First-principles data

Calculations on P6422 TaSi2(0001) on Pm-3m BaMoO3(111), fit 4 with r2SCAN+rVV10 yield an ideal work of separation (W<sub>sep</sub>) of 3.26 J m-2, a shortest nearest-neighbour distance across the interface of 2.44 Å and a contact potential across the interface of 0.365 eV. With DFT (r2SCAN), we obtain for Ca2Sb2O6(O2) [P-1] a computed minimum vertical band gap in the presence of SOC of 3.31 eV. Calculations on defect stannite ZnIn2Se4 [I-42m] with WC yield a ΔE<sub>f</sub> of -0.56 eV atom⁻¹. With r2SCAN+U, we obtain for MnV2SbO8 [Cmmm] a distance between the nearest vanadium and oxygen atoms of 1.88 Å, a distance between the nearest manganese and oxygen atoms of 1.94 Å and a distance between the nearest antimony and oxygen atoms of 1.95 Å. With DFT (r2SCAN), we obtain for AuTa [Cmme, no. 67] an EPC constant λ of 0.595 and an electron mean free path at 300 K of 6.603 nm. Calculations on electrons in YAgSeS [P21] with HSE06 + spin-orbit coupling yield a largest ratio of power factor to scattering time at 300 K with a thermopower of at least 100 μV/K in magnitude of 2.7 ×10¹⁰ W/(m K² s) and a largest ratio of power factor to scattering time at 600 K with a thermopower of at least 100 μV/K in magnitude of 33 ×10¹⁰ W/(m K² s). Calculations on InAs3 [R-3m] with DFT (r2SCAN) yield a 5s-projected local density of states at the Fermi level per eV per indium atom of 0.043, a 5p-projected local density of states at the Fermi level per eV per indium atom of 0.082, a 4s-projected local density of states at the Fermi level per eV per arsenic atom of 0.010 and a 4p-projected local density of states at the Fermi level per eV per arsenic atom of 0.21. Calculations on NbO<sub>3</sub>Ra [Cmcm, no. 63] with r2SCAN+rVV10 yield a net magnetic moment μ of 0.00 Bohr magnetons per atom. With DFT (r2SCAN), we obtain for B<sub>5</sub>Cr<sub>2</sub>Ir<sub>3</sub> [Imm2, no. 44] a principal EFG component V<sub>zz</sub> at the Cr site of -1.31 ×10²¹ V/m², an EFG asymmetry parameter η at the Cr site of 0.60, an absolute value of eQV_zz/h at the chromium nucleus of 4.75 MHz and a highest Cr NQR frequency of 2.51 MHz. With r2SCAN+rVV10, we obtain for HfOSc<sub>3</sub> [Pm-3m, no. 221] (ISPIN = 1) a computed band gap of 0.00 eV. Calculations on a neutral C interstitial in Ba8IrO2 [P-1] (33-atom cell, from the pure elements) with r2SCAN+SOC (remark: doubtful: it includes the strain energy of another functional's geometry) yield a defect formation enthalpy ΔH<sub>f</sub> of 1.35 eV. Calculations on orthorhombic Er<sub>5</sub>Si<sub>4</sub> with DFT (r2SCAN) yield an avg. Bader vol. (Er) of 17.4 Å^3 and an avg. Bader vol. (Si) of 28.4 Å^3.